First-principles data

## tetragonal strontium platinum titanium oxide Sr4PtTi3O12 (space group P4/m), n-type carriers
r²SCAN+SOC results
thermoelectric power at 300 K and a carrier density of 1e+18 cm⁻³: -484 μV/K
thermoelectric power at 300 K and a carrier density of 1e+19 cm⁻³: -286 μV/K
thermoelectric power at 300 K and a carrier density of 1e+20 cm⁻³: -97 μV/K
thermoelectric power at 300 K and a carrier density of 1e+21 cm⁻³: -42 μV/K

## cubic yttrium zinc sulfide Y2ZnS4 (space group Fd-3m), n-type carriers
HSE06+SOC results
thermoelectric power at 300 K and a carrier density of 1e+18 cm⁻³: -327 μV/K
thermoelectric power at 300 K and a carrier density of 1e+19 cm⁻³: -147 μV/K
thermoelectric power at 300 K and a carrier density of 1e+20 cm⁻³: -41 μV/K

## tetragonal calcium ruthenium phosphide CaRu2P2 (space group I4/mmm), holes in the valence band
HSE06+SOC results
thermoelectric power at 300 K and a carrier density of 1e+18 cm⁻³: -1 μV/K
thermoelectric power at 300 K and a carrier density of 1e+19 cm⁻³: -1 μV/K
thermoelectric power at 300 K and a carrier density of 1e+20 cm⁻³: -1 μV/K
thermoelectric power at 300 K and a carrier density of 1e+21 cm⁻³: -1 μV/K

## orthorhombic calcium zinc oxide Ca2ZnO3 (space group Immm), n-type carriers
r²SCAN+SOC results
thermoelectric power at 300 K and a carrier density of 1e+18 cm⁻³: -370 μV/K
thermoelectric power at 300 K and a carrier density of 1e+19 cm⁻³: -183 μV/K
thermoelectric power at 300 K and a carrier density of 1e+20 cm⁻³: -54 μV/K

## Na2CuP (space group Cmcm), holes
r²SCAN+SOC results
remark: The undoped crystal's own electrons and holes change the coefficient by 10 μV/K or more up to 10¹⁹ per cm³ at 900 K, and the second set's often at heavier doping and lower temperature too. Those values hang on the gap, and on giving electrons and holes the same relaxation time. r2SCAN usually makes a gap too narrow. HSE06 gives these bands a gap of 1.31 eV
thermoelectric power at 300 K and a carrier density of 1e+18 cm⁻³: 544 μV/K
thermoelectric power at 300 K and a carrier density of 1e+19 cm⁻³: 354 μV/K
thermoelectric power at 300 K and a carrier density of 1e+20 cm⁻³: 204 μV/K
thermoelectric power at 300 K and a carrier density of 1e+21 cm⁻³: 65 μV/K

## monoclinic barium sulfide BaS2 (space group C2/c), holes in the valence band
HSE06+SOC results
thermoelectric power at 300 K and a carrier density of 1e+18 cm⁻³: 670 μV/K
thermoelectric power at 300 K and a carrier density of 1e+19 cm⁻³: 472 μV/K
thermoelectric power at 300 K and a carrier density of 1e+20 cm⁻³: 277 μV/K
thermoelectric power at 300 K and a carrier density of 1e+21 cm⁻³: 107 μV/K

## monoclinic Ge1 O6 Pt2 (space group C2/m), n-type carriers
r²SCAN+SOC results
thermoelectric power at 300 K and a carrier density of 1e+18 cm⁻³: -506 μV/K
thermoelectric power at 300 K and a carrier density of 1e+19 cm⁻³: -310 μV/K
thermoelectric power at 300 K and a carrier density of 1e+20 cm⁻³: -135 μV/K
thermoelectric power at 300 K and a carrier density of 1e+21 cm⁻³: -57 μV/K

## cubic barium strontium gold phosphide BaSrAuP (space group F-43m), n-type carriers
r²SCAN+SOC results
remark: The undoped crystal's own electrons and holes change the coefficient by 10 μV/K or more up to 10¹⁹ per cm³ at 900 K, and the second set's often at heavier doping and lower temperature too. Those values hang on the gap, and on giving electrons and holes the same relaxation time. r2SCAN usually makes a gap too narrow. HSE06 gives these bands a gap of 0.91 eV
thermoelectric power at 300 K and a carrier density of 1e+18 cm⁻³: -482 μV/K
thermoelectric power at 300 K and a carrier density of 1e+19 cm⁻³: -287 μV/K
thermoelectric power at 300 K and a carrier density of 1e+20 cm⁻³: -116 μV/K
thermoelectric power at 300 K and a carrier density of 1e+21 cm⁻³: -35 μV/K

## CdSiN2 (space group Pna21), electrons
HSE06+SOC results
thermoelectric power at 300 K and a carrier density of 1e+18 cm⁻³: -356 μV/K
thermoelectric power at 300 K and a carrier density of 1e+19 cm⁻³: -171 μV/K
thermoelectric power at 300 K and a carrier density of 1e+20 cm⁻³: -49 μV/K

## orthorhombic BaCl2·H2O (space group Pnma), holes in the valence band
r²SCAN+SOC results
thermoelectric power at 300 K and a carrier density of 1e+18 cm⁻³: 597 μV/K
thermoelectric power at 300 K and a carrier density of 1e+19 cm⁻³: 400 μV/K
thermoelectric power at 300 K and a carrier density of 1e+20 cm⁻³: 216 μV/K
thermoelectric power at 300 K and a carrier density of 1e+21 cm⁻³: 90 μV/K

## rhombohedral Ag3 F1 S1 (space group R3), n-type carriers
HSE06+SOC results
thermoelectric power at 300 K and a carrier density of 1e+18 cm⁻³: -348 μV/K
thermoelectric power at 300 K and a carrier density of 1e+19 cm⁻³: -164 μV/K
thermoelectric power at 300 K and a carrier density of 1e+20 cm⁻³: -47 μV/K

## monoclinic Se2 Sr1 Te1 (space group Pm), holes in the valence band
r²SCAN+SOC results
remark: The undoped crystal's own electrons and holes change the coefficient by 10 μV/K or more up to 10¹⁸ per cm³ at 600 K and up to 10¹⁹ at 900 K, and the second set's often at heavier doping and lower temperature too. Those values, of which some even have their sign reversed, hang on the gap, and on giving electrons and holes the same relaxation time. r2SCAN usually makes a gap too narrow. HSE06 gives these bands a gap of 0.78 eV
thermoelectric power at 300 K and a carrier density of 1e+18 cm⁻³: 433 μV/K
thermoelectric power at 300 K and a carrier density of 1e+19 cm⁻³: 242 μV/K
thermoelectric power at 300 K and a carrier density of 1e+20 cm⁻³: 102 μV/K
thermoelectric power at 300 K and a carrier density of 1e+21 cm⁻³: 41 μV/K

## rhombohedral bismuth sulfide Bi2S3 (space group R-3m), holes in the valence band
r²SCAN+SOC results
remark: The undoped crystal's own electrons and holes change the coefficient by 10 μV/K or more up to 10¹⁹ per cm³ at 600 K and up to 10²⁰ at 900 K, and the second set's often at heavier doping and lower temperature too. Those values, of which some even have their sign reversed, hang on the gap, and on giving electrons and holes the same relaxation time. r2SCAN usually makes a gap too narrow. HSE06 gives these bands a gap of 0.61 eV
thermoelectric power at 300 K and a carrier density of 1e+18 cm⁻³: 477 μV/K
thermoelectric power at 300 K and a carrier density of 1e+19 cm⁻³: 294 μV/K
thermoelectric power at 300 K and a carrier density of 1e+20 cm⁻³: 185 μV/K
thermoelectric power at 300 K and a carrier density of 1e+21 cm⁻³: 75 μV/K

## monoclinic calcium vanadium fluoride CaVF7 (space group P21/m), holes in the valence band
r²SCAN+SOC results
remark: The holes are so heavy that they may hop rather than move in bands, which the calculation assumes
thermoelectric power at 300 K and a carrier density of 1e+18 cm⁻³: 779 μV/K
thermoelectric power at 300 K and a carrier density of 1e+19 cm⁻³: 581 μV/K
thermoelectric power at 300 K and a carrier density of 1e+20 cm⁻³: 384 μV/K
thermoelectric power at 300 K and a carrier density of 1e+21 cm⁻³: 191 μV/K

## orthorhombic strontium aluminum oxide Sr2Al2O5 (space group Ima2), n-type carriers
HSE06+SOC results
thermoelectric power at 300 K and a carrier density of 1e+18 cm⁻³: -397 μV/K
thermoelectric power at 300 K and a carrier density of 1e+19 cm⁻³: -207 μV/K
thermoelectric power at 300 K and a carrier density of 1e+20 cm⁻³: -66 μV/K

## cubic scandium rhodium carbide ScRh3C (space group Pm-3m), n-type carriers
HSE06+SOC results
thermoelectric power at 300 K and a carrier density of 1e+18 cm⁻³: -4 μV/K
thermoelectric power at 300 K and a carrier density of 1e+19 cm⁻³: -9 μV/K
thermoelectric power at 300 K and a carrier density of 1e+20 cm⁻³: -48 μV/K
thermoelectric power at 300 K and a carrier density of 1e+21 cm⁻³: -38 μV/K

## CsCl-type HfOs, holes in the valence band
HSE06+SOC results
thermoelectric power at 300 K and a carrier density of 1e+18 cm⁻³: 6 μV/K
thermoelectric power at 300 K and a carrier density of 1e+19 cm⁻³: 7 μV/K
thermoelectric power at 300 K and a carrier density of 1e+20 cm⁻³: 6 μV/K
thermoelectric power at 300 K and a carrier density of 1e+21 cm⁻³: 8 μV/K

## rhombohedral aluminum rhodium fluoride AlRhF6 (space group R-3), holes in the valence band
r²SCAN+SOC results
remark: The holes are so heavy that they may hop rather than move in bands, which the calculation assumes
thermoelectric power at 300 K and a carrier density of 1e+18 cm⁻³: 853 μV/K
thermoelectric power at 300 K and a carrier density of 1e+19 cm⁻³: 654 μV/K
thermoelectric power at 300 K and a carrier density of 1e+20 cm⁻³: 456 μV/K
thermoelectric power at 300 K and a carrier density of 1e+21 cm⁻³: 255 μV/K

## orthorhombic magnesium cadmium oxide MgCd2O3 (space group Cmc21), n-type carriers
r²SCAN+SOC results
thermoelectric power at 300 K and a carrier density of 1e+18 cm⁻³: -308 μV/K
thermoelectric power at 300 K and a carrier density of 1e+19 cm⁻³: -133 μV/K
thermoelectric power at 300 K and a carrier density of 1e+20 cm⁻³: -37 μV/K

## monoclinic barium vanadium oxide Ba3V4O13 (space group C2/c), holes in the valence band
r²SCAN+SOC results
remark: The holes are so heavy that they may hop rather than move in bands, which the calculation assumes
thermoelectric power at 300 K and a carrier density of 1e+18 cm⁻³: 759 μV/K
thermoelectric power at 300 K and a carrier density of 1e+19 cm⁻³: 561 μV/K
thermoelectric power at 300 K and a carrier density of 1e+20 cm⁻³: 362 μV/K
thermoelectric power at 300 K and a carrier density of 1e+21 cm⁻³: 155 μV/K

## trigonal magnesium beryllium phosphide MgBe2P2 (space group P-3m1), holes in the valence band
HSE06+SOC results
thermoelectric power at 300 K and a carrier density of 1e+18 cm⁻³: 482 μV/K
thermoelectric power at 300 K and a carrier density of 1e+19 cm⁻³: 293 μV/K
thermoelectric power at 300 K and a carrier density of 1e+20 cm⁻³: 133 μV/K
thermoelectric power at 300 K and a carrier density of 1e+21 cm⁻³: 35 μV/K

## triclinic C10H16Li4N2O10 (space group P-1), n-type carriers
r²SCAN+SOC results
remark: The electrons are so heavy that they may hop rather than move in bands, which the calculation assumes
thermoelectric power at 300 K and a carrier density of 1e+18 cm⁻³: -759 μV/K
thermoelectric power at 300 K and a carrier density of 1e+19 cm⁻³: -560 μV/K
thermoelectric power at 300 K and a carrier density of 1e+20 cm⁻³: -361 μV/K
thermoelectric power at 300 K and a carrier density of 1e+21 cm⁻³: -153 μV/K

## tetragonal magnesium cadmium oxide MgCd4O5 (space group I-4), holes in the valence band
HSE06+SOC results
thermoelectric power at 300 K and a carrier density of 1e+18 cm⁻³: 694 μV/K
thermoelectric power at 300 K and a carrier density of 1e+19 cm⁻³: 496 μV/K
thermoelectric power at 300 K and a carrier density of 1e+20 cm⁻³: 302 μV/K
thermoelectric power at 300 K and a carrier density of 1e+21 cm⁻³: 132 μV/K

## orthorhombic indium gallium nitride InGaN2 (space group Pmc21), n-type carriers
HSE06+SOC results
thermoelectric power at 300 K and a carrier density of 1e+18 cm⁻³: -242 μV/K
thermoelectric power at 300 K and a carrier density of 1e+19 cm⁻³: -87 μV/K
thermoelectric power at 300 K and a carrier density of 1e+20 cm⁻³: -23 μV/K

## rock-salt TmBi, holes in the valence band
HSE06 results
thermoelectric power at 300 K and a carrier density of 1e+18 cm⁻³: -5 μV/K
thermoelectric power at 300 K and a carrier density of 1e+19 cm⁻³: -5 μV/K
thermoelectric power at 300 K and a carrier density of 1e+20 cm⁻³: -5 μV/K
thermoelectric power at 300 K and a carrier density of 1e+21 cm⁻³: 6 μV/K

## monoclinic Ba1 F10 Te2 (space group C2/c), holes in the valence band
r²SCAN+SOC results
thermoelectric power at 300 K and a carrier density of 1e+18 cm⁻³: 735 μV/K
thermoelectric power at 300 K and a carrier density of 1e+19 cm⁻³: 537 μV/K
thermoelectric power at 300 K and a carrier density of 1e+20 cm⁻³: 341 μV/K
thermoelectric power at 300 K and a carrier density of 1e+21 cm⁻³: 158 μV/K

## glauberite Na2Ca(SO4)2, n-type carriers
r²SCAN+SOC results
thermoelectric power at 300 K and a carrier density of 1e+18 cm⁻³: -413 μV/K
thermoelectric power at 300 K and a carrier density of 1e+19 cm⁻³: -222 μV/K
thermoelectric power at 300 K and a carrier density of 1e+20 cm⁻³: -73 μV/K

## CrVO4-type InPO4 (space group Cmcm), electrons
HSE06+SOC results
thermoelectric power at 300 K and a carrier density of 1e+18 cm⁻³: -369 μV/K
thermoelectric power at 300 K and a carrier density of 1e+19 cm⁻³: -182 μV/K
thermoelectric power at 300 K and a carrier density of 1e+20 cm⁻³: -54 μV/K

## orthorhombic Ag3 P1 Se4 (space group Pmn21), holes in the valence band
HSE06+SOC results
thermoelectric power at 300 K and a carrier density of 1e+18 cm⁻³: 606 μV/K
thermoelectric power at 300 K and a carrier density of 1e+19 cm⁻³: 409 μV/K
thermoelectric power at 300 K and a carrier density of 1e+20 cm⁻³: 219 μV/K
thermoelectric power at 300 K and a carrier density of 1e+21 cm⁻³: 72 μV/K

## orthorhombic B2 Ba3 N4 (space group P212121), n-type carriers
HSE06+SOC results
thermoelectric power at 300 K and a carrier density of 1e+18 cm⁻³: -544 μV/K
thermoelectric power at 300 K and a carrier density of 1e+19 cm⁻³: -348 μV/K
thermoelectric power at 300 K and a carrier density of 1e+20 cm⁻³: -162 μV/K
thermoelectric power at 300 K and a carrier density of 1e+21 cm⁻³: -22 μV/K

## monoclinic calcium niobium oxide CaNb2O6 (space group C2/m), holes in the valence band
r²SCAN+SOC results
thermoelectric power at 300 K and a carrier density of 1e+18 cm⁻³: 642 μV/K
thermoelectric power at 300 K and a carrier density of 1e+19 cm⁻³: 444 μV/K
thermoelectric power at 300 K and a carrier density of 1e+20 cm⁻³: 252 μV/K
thermoelectric power at 300 K and a carrier density of 1e+21 cm⁻³: 108 μV/K

## monoclinic magnesium molybdenum oxide MgMo2O7 (space group P21), n-type carriers
HSE06+SOC results
remark: The electrons are so heavy that they may hop rather than move in bands, which the calculation assumes
thermoelectric power at 300 K and a carrier density of 1e+18 cm⁻³: -702 μV/K
thermoelectric power at 300 K and a carrier density of 1e+19 cm⁻³: -504 μV/K
thermoelectric power at 300 K and a carrier density of 1e+20 cm⁻³: -307 μV/K
thermoelectric power at 300 K and a carrier density of 1e+21 cm⁻³: -119 μV/K